InSeS in P2_1/c, electrons as charge carriers; HSE06 + SOC; peak τ-scaled power factor σS²/τ at room temperature: 7.0 ×10¹⁰ W/(m K² s); peak τ-scaled power factor σS²/τ at 600 K: 17 ×10¹⁰ W/(m K² s); peak τ-scaled power factor σS²/τ at 900 K: 25 ×10¹⁰ W/(m K² s)
NbIrS4 in Pmn2_1, p-type transport; r2SCAN + SOC (remark: The undoped crystal's own electrons and holes change the coefficient by 10 μV/K or more up to 10¹⁸ per cm³ at 300 K, up to 10²⁰ at 600 K and up to 10²⁰ at 900 K, and the second set's often at heavier doping and lower temperature too. Those values, of which some even have their sign reversed, hang on the gap, and on giving electrons and holes the same relaxation time. r2SCAN usually makes a gap too narrow. HSE06 gives these bands a gap of 0.85 eV); peak τ-scaled power factor σS²/τ at room temperature: 7.5 ×10¹⁰ W/(m K² s); peak τ-scaled power factor σS²/τ at 600 K: 9.9 ×10¹⁰ W/(m K² s); peak τ-scaled power factor σS²/τ at 900 K: 13 ×10¹⁰ W/(m K² s)
3R-calcium digermanide, p-type transport; r2SCAN + SOC (remark: The undoped crystal's own electrons and holes change the coefficient by 10 μV/K or more up to 10²⁰ per cm³ at 300 K, up to 10²⁰ at 600 K and up to 10²⁰ at 900 K, and the second set's often at heavier doping and lower temperature too. Those values, of which some even have their sign reversed, hang on the overlap, and on giving electrons and holes the same relaxation time. r2SCAN can close a real gap); peak τ-scaled power factor σS²/τ at room temperature: 0.49 ×10¹⁰ W/(m K² s); peak τ-scaled power factor σS²/τ at 600 K: 1.7 ×10¹⁰ W/(m K² s); peak τ-scaled power factor σS²/τ at 900 K: 2.5 ×10¹⁰ W/(m K² s)
BZO (BaZrO3) in I4/mcm, p-type transport; r2SCAN + SOC; peak τ-scaled power factor σS²/τ at room temperature: 35 ×10¹⁰ W/(m K² s); peak τ-scaled power factor σS²/τ at 600 K: 66 ×10¹⁰ W/(m K² s); peak τ-scaled power factor σS²/τ at 900 K: 84 ×10¹⁰ W/(m K² s)
mercury oxide (HgO) in P3_221, electrons as charge carriers; HSE06 + SOC; peak τ-scaled power factor σS²/τ at room temperature: 7.2 ×10¹⁰ W/(m K² s); peak τ-scaled power factor σS²/τ at 600 K: 17 ×10¹⁰ W/(m K² s); peak τ-scaled power factor σS²/τ at 900 K: 29 ×10¹⁰ W/(m K² s)
LiSrAs in Pnma, p-type transport; HSE06 + SOC; peak τ-scaled power factor σS²/τ at room temperature: 4.1 ×10¹⁰ W/(m K² s); peak τ-scaled power factor σS²/τ at 600 K: 14 ×10¹⁰ W/(m K² s); peak τ-scaled power factor σS²/τ at 900 K: 27 ×10¹⁰ W/(m K² s)
Ba4Nb2O9 in P-3m1, p-type transport; r2SCAN + SOC; peak τ-scaled power factor σS²/τ at room temperature: 16 ×10¹⁰ W/(m K² s); peak τ-scaled power factor σS²/τ at 600 K: 28 ×10¹⁰ W/(m K² s); peak τ-scaled power factor σS²/τ at 900 K: 33 ×10¹⁰ W/(m K² s)
BiAl2S4 in P4/nnc, p-type transport; HSE06 + SOC; peak τ-scaled power factor σS²/τ at room temperature: 11 ×10¹⁰ W/(m K² s); peak τ-scaled power factor σS²/τ at 600 K: 16 ×10¹⁰ W/(m K² s); peak τ-scaled power factor σS²/τ at 900 K: 18 ×10¹⁰ W/(m K² s)
BiSb3Te6 in Cm, electrons as charge carriers; HSE06 + SOC; peak τ-scaled power factor σS²/τ at room temperature: 5.7 ×10¹⁰ W/(m K² s); peak τ-scaled power factor σS²/τ at 600 K: 16 ×10¹⁰ W/(m K² s); peak τ-scaled power factor σS²/τ at 900 K: 28 ×10¹⁰ W/(m K² s)
Cd2OS in Cmc2_1, p-type transport; r2SCAN + SOC (remark: The undoped crystal's own electrons and holes change the coefficient by 10 μV/K or more up to 10¹⁸ per cm³ at 600 K and up to 10¹⁹ at 900 K, and the second set's often at heavier doping and lower temperature too. Those values, of which some even have their sign reversed, hang on the gap, and on giving electrons and holes the same relaxation time. r2SCAN usually makes a gap too narrow. HSE06 gives these bands a gap of 1.06 eV); peak τ-scaled power factor σS²/τ at room temperature: 25 ×10¹⁰ W/(m K² s); peak τ-scaled power factor σS²/τ at 600 K: 53 ×10¹⁰ W/(m K² s); peak τ-scaled power factor σS²/τ at 900 K: 72 ×10¹⁰ W/(m K² s)
CaBe2P2 in P-3m1, electrons as charge carriers; HSE06 + SOC; peak τ-scaled power factor σS²/τ at room temperature: 32 ×10¹⁰ W/(m K² s); peak τ-scaled power factor σS²/τ at 600 K: 69 ×10¹⁰ W/(m K² s); peak τ-scaled power factor σS²/τ at 900 K: 100 ×10¹⁰ W/(m K² s)
Sr3Nb2O8 in R-3m, electrons; r2SCAN + SOC; maximum PF/τ at room temperature with a Seebeck coefficient of at least 100 μV/K in magnitude: 2.8 ×10¹⁰ W/(m K² s); maximum PF/τ at 600 K with a Seebeck coefficient of at least 100 μV/K in magnitude: 7.7 ×10¹⁰ W/(m K² s); maximum PF/τ at 900 K with a Seebeck coefficient of at least 100 μV/K in magnitude: 18 ×10¹⁰ W/(m K² s)
lisiguangite (BiCuPtS3), electrons as charge carriers; HSE06 + SOC; maximum PF/τ at room temperature with a Seebeck coefficient of at least 100 μV/K in magnitude: 3.8 ×10¹⁰ W/(m K² s)
BaWN3 in C2/m, p-type transport; r2SCAN + SOC (remark: The undoped crystal's own electrons and holes change the coefficient by 10 μV/K or more up to 10¹⁸ per cm³ at 900 K, and the second set's often at heavier doping and lower temperature too. Those values hang on the gap, and on giving electrons and holes the same relaxation time. r2SCAN usually makes a gap too narrow. HSE06 gives these bands a gap of 2.02 eV); peak τ-scaled power factor σS²/τ at room temperature: 19 ×10¹⁰ W/(m K² s); peak τ-scaled power factor σS²/τ at 600 K: 31 ×10¹⁰ W/(m K² s); peak τ-scaled power factor σS²/τ at 900 K: 34 ×10¹⁰ W/(m K² s)
BaSe2 in C2/c, electrons; HSE06 + SOC; peak τ-scaled power factor σS²/τ at room temperature: 83 ×10¹⁰ W/(m K² s); peak τ-scaled power factor σS²/τ at 600 K: 140 ×10¹⁰ W/(m K² s); peak τ-scaled power factor σS²/τ at 900 K: 180 ×10¹⁰ W/(m K² s)
Zr3Pd4Bi4 in I-42m, electrons; HSE06 + SOC; peak τ-scaled power factor σS²/τ at room temperature: 11 ×10¹⁰ W/(m K² s); peak τ-scaled power factor σS²/τ at 600 K: 35 ×10¹⁰ W/(m K² s); peak τ-scaled power factor σS²/τ at 900 K: 58 ×10¹⁰ W/(m K² s)